DFT results

Calculations on TiS₃ (P2₁/m) (scheme: MBD-FI, parts: layers) with HSE06 without dispersion (on r2SCAN+rVV10's structures) yield an exfoliation energy per unit area from dispersion-uncorrected HSE06 of -2.2 meV/Å².